Calculated properties

Formula & Symmetry & Case & Functional & Remark & Result \\
\hline
rhenium gallium carbide (Re2GaC) & No. 194 & - & r2SCAN & - & frequency of the lowest Γ-point optical mode (negative values denote imaginary frequencies) -42.17 1/cm \\
beta-Ga2O3 & C2/m & N on O's site next to interstitial Li & HSE06 & - & (+1/+2) CTL above the VBM 1.41 eV; (+1/+2) CTL below the CBM 2.78 eV; (0/+1) CTL above the VBM 1.94 eV; (0/+1) CTL below the CBM 2.25 eV \\
Sc5NiZn4 & P4/mmm & - & r2SCAN & - & mean Sc Bader volume 12.0 Å³; mean Ni Bader volume 22.5 Å³; mean Zn Bader volume 24.1 Å³ \\
NbB2/InP(110) & - & - & r2SCAN & - & interface energy per unit area 1.18 J/m2 \\
BaScZn4 intermetallic & No. 191 & - & r2SCAN & - & volume 22.3 Å^3/atom \\
Ba2TeS & No. 59 & - & r²SCAN+rVV10 & - & shear modulus 21.9 GPa; Young's modulus 55.1 GPa; ν 0.26; mass density 4.77 g/cc; hydrostatic bulk modulus 38.1 GPa; universal elastic anisotropy index 1.2 \\
cesium silver scandium chloride (CsAgScCl6) & No. 5 & - & r²SCAN+rVV10 & - & effective density of states in the valence band at room temperature 1.9e+20 cm^-3; energy offset ΔE to the next same-spin valence band 0.41 eV; E_VBM − E_VBM(opposite spin) 0.33 eV \\
defect chalcopyrite CdAl2Se4 & I-4 & at 600 K & r²SCAN+rVV10 & - & frequency at which the normalised accumulated lattice thermal conductivity reaches 50% 31 1/cm; frequency at which the normalised accumulated lattice thermal conductivity reaches 90% 75 1/cm \\
Zn3Si7P6 & No. 111 & - & LAK & - & shear modulus 64 GPa; Young's modulus 156 GPa \\
In4Te2S & No. 58 & temperature: 600, bands: hse06, doping: 19 & Boltzmann transport at a constant relaxation time (r²SCAN's bands fitted to HSE06's, with spin-orbit coupling) & - & CRTA Seebeck coefficient α at 600 K for 10¹⁹ cm⁻³ electron doping -269 uV/K; electron conductivity effective mass at 600 K and a carrier concentration of 10¹⁹ cm⁻³ 0.27 m0; Fermi surface complexity factor at an electron concentration of 10¹⁹ cm⁻³ and 600 K 1.8; (S²σ)_max for electron doping (CRTA, τ = 10 fs, T = 600 K) 10.2 μW/(cm K²); doping-optimised n-type power factor along the most favourable axis at 600 K for a 10 fs scattering time 14.0 μW/(cm K²); best-to-worst-axis S²σ ratio at 600 K, at the electron concentration that maximises the best-axis S²σ 2.5 \\
HfTiNbAu intermetallic & No. 99 & - & SOGGA11 & - & frequency of the lowest Γ-point optical mode (negative values denote imaginary frequencies) 91.43 1/cm \\
AgB4O6F & No. 5 & - & r2SCAN & - & elastic stiffness constant C46 1.6 GPa \\
barium palladium antimonide (Ba5Pd2Sb) & No. 140 & - & r2SCAN & - & number of 5p electrons per barium atom in filled states 6.0; DOS-weighted average of E − E_F over occupied Ba 5p states -14.44 eV; number of 4d electrons per palladium atom in filled states 9.7; DOS-weighted average of E − E_F over occupied Pd 4d states -2.77 eV; number of 5s electrons per antimony atom in filled states 1.8; DOS-weighted average of E − E_F over occupied Sb 5s states -8.99 eV \\
scandium aluminum boride (ScAlB4) & No. 191 & 2/2 SL & LDA & - & calculated E_gap 0.00 eV \\
amorphous Si90Y10 oxide & - & - & r²SCAN+rVV10 & a learned potential made the glass; the cells have voids; this method failed its lab check; its conductivities tend to be low & Allen-Feldman thermal conductivity at 600 K 1.03 W/(m·K) \\
ZnNiCrO(PO4)2 & Pnma & - & r²SCAN+U & - & effective density of states in the valence band at room temperature 2.2e+20 cm^-3; energy offset ΔE to the next same-spin valence band 0.00 eV; E_VBM − E_VBM(opposite spin) 0.45 eV \\
barium palladium phosphide (Ba2PdP2) & No. 12 & - & r²SCAN+rVV10 & - & elastic stiffness constant C46 3.5 GPa \\
BP(110) [F-43m]/BaS(100) [Fm-3m] heterointerface, lattice match 2 & - & - & r²SCAN+rVV10 with HSE06 band edges & - & valence band offset (BP relative to BaS) -0.155 eV; conduction band offset (BP relative to BaS) -1.27 eV \\
calcium gallium silicide (Ca2GaSi) & No. 11 & - & r2SCAN & - & average interband ε₂ between 800 and 2500 nm 7.3 \\
Ga2ZnGeP4 & No. 121 & - & r2SCAN & - & volume 20.1 Å^3/atom \\
NiGa2S4 (nickel gallium sulfide) & No. 5 & - & r2SCAN & - & density of states effective mass for electrons 5.7 m0; effective density of states for electrons at room temperature 3.4e+20 cm^-3; ΔE to next CB (same spin) 0.01 eV; hole eff. mass 0.74 m0; hole density-of-states effective mass 1.2 m0; effective density of states in the valence band at room temperature 3.3e+19 cm^-3 \\
Ga2Cu2Se3S & No. 5 & substitutional Pm impurity at the Cu site (Pm_Cu), growth conditions most conducive to defect formation & r²SCAN with HSE06 band edges & further charges may be stable & formation energy with the Fermi level at midgap 2.76 eV \\
Al3BN4 & No. 215 & at a pressure of 1.5 GPa & r2SCAN & - & frequency of the lowest Γ-point optical mode (negative values denote imaginary frequencies) 350.4 1/cm; average electronic part of the relative permittivity 4.480; directionally averaged long-wavelength refractive index 2.117; birefringence (n_e − n_o) 0.000 \\
Mg3Ga2 intermetallic & No. 167 & - & r2SCAN & - & lightness (L*) 92; CIELAB a* -3; b* value 0.00; colour coordinate C* (CIELAB) 3 \\